First-principles data

Within r²SCAN+D3(BJ), CO₂ (carbon dioxide) [Pnma, No. 62] is found to have a volume of the unit cell of 163.3 Å³, a number of atoms in the cell of 12 and a volume per atom of 13.60 Å³. Sr3Bi2Se4Te2 [R-3m] was studied in rVV10, where its volume of the unit cell (hexagonal axes) equals 1076 Å³ and its number of atoms in the cell equals 33. Ta₆VCrMn₈ [I4/mmm, No. 139] was studied in HSE12, where its volume of the conventional unit cell equals 429.7 Å³ and its number of atoms in the cell equals 32. Zn₅S₃SeTe [Imm2, No. 44] was studied in PET-OMat-S+D3(BJ) (machine-learned potential), where its volume of the conventional unit cell equals 434.0 Å³, its number of atoms in the cell equals 20 and its volume per atom equals 21.70 Å³. Within PBEsol, Mn₄Pt₄Ni₅ [I4/m, No. 87] (remark: not the ground state) is found to have a unit cell volume of 326.8 Å³ and a number of atoms in the cell of 26. Ba2CaBi2 [Pnma] was studied in r²SCAN+rVV10, where its conventional cell volume equals 856.0 Å³ and its number of formula units Z equals 4. B₄N₃P [Cm, No. 8] was studied in PBE, where its unit-cell volume (Z = 2) equals 117.6 Å³. CdTh₄Te₃ [Im-3m, No. 229] was studied in r²SCAN+rVV10, where its cell volume V equals 451.7 Å³ and its number of atoms in the cell equals 16. Within PBE, In₄PAs₂Sb [Amm2, No. 38] is found to have a unit cell volume of 487.4 Å³, a number of formula units Z of 2 and a volume per atom of 30.46 Å³. TiMoN2 [P63/mmc] was studied in LDA, where its unit-cell volume (8 atoms) equals 75.83 Å³. CuFeCl4 [C2/m] was studied in rev-vdW-DF2, where its unit cell volume equals 249.4 Å³ and its number of formula units Z equals 2. Within r²SCAN+rVV10, Ac2MgAgSbAs2 [R3m] is found to have a unit cell volume (hexagonal axes) of 606.7 Å³ and a number of formula units Z of 3. Within r2SCAN, ZnN [F-43m, No. 216] is found to have a volume of the conventional unit cell of 93.20 Å³ and a number of formula units Z of 4. Within MACE-MPA-0 (machine-learned potential), PbTa7O9 [P4/mmm] is found to have a unit cell volume (17 atoms) of 224.2 Å³. Within MS-PBEl, TiNbC2 [Pmm2] is found to have a unit cell volume of 45.07 Å³ and a number of formula units Z of 1. Within PBEsol, TiVSi₄ [F222, No. 22] is found to have a volume of the unit cell of 313.9 Å³ and a number of formula units Z of 4. Within BEEF-vdW, BaHOAt [C2/m, No. 12] is found to have a volume of the conventional unit cell of 491.5 Å³ and a number of formula units Z of 4. AgBGeS₄ [I-4, No. 82] was studied in PBEsol, where its cell volume (14 atoms) equals 271.3 Å³. CoIr4Fe3 [I4/mmm] was studied in PBEsol, where its unit cell volume equals 197.8 Å³, its number of formula units Z equals 2 and its volume per atom equals 12.36 Å³. Within r²SCAN+rVV10, HgZn [R-3m, No. 166] is found to have a cell volume V (hexagonal axes) of 229.0 Å³ and a number of formula units Z of 6. Within r2SCAN, Sr₂In₃GaO₈ [R-3m, No. 166] is found to have a unit-cell volume (hexagonal axes) of 606.8 Å³ and a number of formula units Z of 3. Within PBEsol, Hf₃Ru₃BiAs₂ [P3, No. 143] is found to have a cell volume (Z = 1) of 153.7 Å³. Within r2SCAN, MoMn [Fd-3m] is found to have a cell volume V of 232.0 Å³, a number of formula units Z of 8 and a volume per atom of 14.50 Å³. Within PBEsol, fluorite-type cobalt disilicide [Fm-3m, No. 225] is found to have a unit cell volume of 151.2 Å³ and a number of atoms in the cell of 12. Within SevenNet-l3i5 (machine-learned potential), Fe₆SnPb₅ [Imm2, No. 44] is found to have a cell volume of 476.6 Å³ and a number of atoms in the cell of 24. Ti2GaN [P63/mmc] was studied in r2SCAN, where its volume of the unit cell (8 atoms) equals 103.1 Å³ and its volume per atom equals 12.89 Å³. Tl₃VS₄ (thallium vanadium sulfide) [I-43m, No. 217] was studied in BEEF-vdW, where its volume of the conventional unit cell (16 atoms) equals 471.2 Å³. Pb₃ZnSe₄ [P-43m, No. 215] was studied in vdW-DF-C09, where its volume of the conventional unit cell equals 281.6 Å³, its number of atoms in the cell equals 8 and its volume per atom equals 35.20 Å³. FeSi-type RuSi [P213] was studied in r2SCAN, where its unit cell volume (Z = 4) equals 104.6 Å³. KCa₂NpBr₈ [P2/m, No. 10] was studied in r²SCAN+rVV10, where its unit cell volume equals 414.1 Å³ and its number of atoms in the cell equals 12. Within PET-OMat-S (machine-learned potential), Ag₆InSb [P-6m2, No. 187] is found to have a unit cell volume of 156.0 Å³ and a number of formula units Z of 1. In₃Ga₃P₄Sb₂ [P3m1, No. 156] was studied in PET-OMat-S (machine-learned potential), where its unit cell volume (12 atoms) equals 319.6 Å³ and its volume per atom equals 26.63 Å³.